DFT results

K (110)/TeO2 (100) (paratellurite type)
functional: r²SCAN+rVV10
remark: the interface didn't stay intact
interfacial spacing d: -3.86 Å

TiN (001)/Sn-ended SrSnO3 (010) (orthorhombic perovskite type)
functional: r²SCAN+rVV10
interfacial spacing d: 2.11 Å